When MgHg₃Te₄ in P4̄3m is calculated with DFT (PBEsol), the volume of the conventional unit cell is 274.6 Å³ and the number of formula units Z is 1.

We ran r2SCAN meta-GGA on BaCa₂Cu₂Si₂ in R3̄m and found that its unit cell volume (hexagonal axes, Z = 3) is 561.5 Å³.

We ran DFT (PBE) on Fe₅B₂Si in I4/mcm and found that its unit-cell volume is 315.9 Å³ and its number of atoms in the cell is 32.

When ordered GaTe₀.₅Se₀.₂₅S₀.₂₅ in Pm is calculated with HSE06+D3, the unit-cell volume is 218.8 Å³ and the number of atoms in the cell is 8.

When Rb₃Hg₂Cl₂F₅ in I4/mmm is calculated with r2SCAN meta-GGA, the volume of the unit cell is 527.0 Å³ and the number of formula units Z is 2.

When PtVB₅P₆O₂₆ in P2 is calculated with r2SCAN meta-GGA, the volume of the conventional unit cell is 446.5 Å³ and the number of atoms in the cell is 39.

When TiSiSe in P4/nmm is calculated with PET-OMAD-S (machine-learned potential), the conventional cell volume (Z = 2) is 94.27 Å³.

We ran r2SCAN meta-GGA on KGd₂NbO₆ in C2/m and found that its unit cell volume (40 atoms) is 574.8 Å³ and its volume per atom is 14.37 Å³.

We ran EAM (force field) on Ta₂CoAl₃ in R3̄m (remark: doubtful: it relaxed to a cell whose proportions differ from the given one's by over 8%) and found that its cell volume (hexagonal axes, Z = 3) is 287.6 Å³.

When Sn₇Pb₆Si in R3m is calculated with r2SCAN meta-GGA, the volume of the unit cell (hexagonal axes) is 1550 Å³ and the number of formula units Z is 3.

We ran r2SCAN meta-GGA on HfGeBr₄Cl₂ in P1 and found that its unit cell volume (8 atoms) is 259.9 Å³.

When chalcopyrite AgAlSe2 in I-42d is calculated with DFT (PBEsol), the unit cell volume is 384.8 Å³ and the number of formula units Z is 4.

We ran HSE06 hybrid DFT on K₆Si₂H₅S₄F in P1 and found that its volume of the unit cell (Z = 1) is 419.0 Å³.

We ran rVV10 on PtPd₂In₃ in P4/mmm and found that its unit cell volume (Z = 1) is 111.9 Å³.

When NbNiTe₅ in Cmcm is calculated with r2SCAN+D3(BJ), the unit cell volume (Z = 4) is 737.6 Å³.

When CaV₄O₄(PO₄)₄ in P1̄ is calculated with r2SCAN+U, the unit cell volume (29 atoms) is 338.4 Å³.